Compound  Space group  System  Theory  Remark  Result  experiment
sodium indium bromide NaInBr2  Fd-3m  -  r²SCAN+rVV10  -  hull distance 56 meV/atom; cohesive energy per atom 2.90 eV/atom; volumetric mass density 4.05 g/cc  -
lithium chromium titanium selenide Li3Cr2TiSe6  C2/m  -  DFT-r2SCAN  -  EFG V_zz (Cr) 0.76 ×10²¹ V/m²; asymmetry parameter of the electric field gradient at Cr 0.72; modulus of the chromium nuclear quadrupole coupling e²Qq/h 2.74 MHz; max. NQR freq. (Cr) 1.48 MHz; EFG V_zz (Ti) 6.64 ×10²¹ V/m²; asymmetry parameter of the electric field gradient at Ti 0.01  -
BaSrMgTaO6  F-43m  -  DFT-HSE06  -  calculated bandgap E_g for a single spin orientation 6.17 eV  -
CrB-type niobium monoboride  -  -  DFT-r2SCAN  -  Debye temperature (Θ_D) 768 K  Debye temperature = 566 K (0 K)
CaHf2N3  P63/mmc  -  DFT-r2SCAN  -  Bader partial charge averaged over Ca sites 1.39 e; Bader partial charge averaged over Hf sites 2.21 e; Bader partial charge averaged over N sites -1.94 e  -
AgAl5Se5S3  P-43m  H at an interstitial site  r²SCAN, against HSE06's band edges  -  donor CTL below the CB minimum 0.76 eV; acceptor charge transition level referenced to the VBM 1.45 eV; depth of the defect's deepest level from the nearer band edge 0.76 eV; formation energy of interstitial H⁺ with the Fermi level at the valence band maximum 0.53 eV  -
Au2AlBSe4  I-4  -  DFT-PBEsol  doubtful: the gap is so narrow that the bands may be inverted  average electron effective mass 0.05 m₀  -
ordered MgSn0.5Si0.5P2  I-4  Sb substitutional on Sn  DD-RSH-CAM  -  (+/0) donor level above the valence band 1.98 eV; (+/0) donor level below the conduction band 0.52 eV; (0/-) acceptor level above the valence band 2.30 eV; (0/-) acceptor level below the conduction band 0.20 eV  -
strontium yttrium rhodium oxide Sr3YRhO6  R-3c  Y 3d core-level photoemission, reference: yttrium, in space group 194  DFT-r2SCAN  -  E_B referred to the valence-band maximum (VBM) 155.53 eV; shift in binding energy -0.27 eV; core-level binding energy shift due to initial-state effects -2.40 eV; screening contribution to the core-level shift 2.13 eV  -
film of fcc Ag(111) on rhombohedral AlF3(10-11), coincidence cell 3  -  -  r²SCAN+rVV10  this method failed a lab check: work of separation  separation work 0.257 J m-2  -
yttrium zirconium silicide Y2Zr3Si4  P21/c  -  r²SCAN+rVV10  -  net spin moment 0.00 μB per atom  -
AgZnBi intermetallic  C2/m  +2.4% biaxial (010) strain at constant perpendicular cell length  DFT (LDA)  -  calculated band-gap energy 0.00 eV  -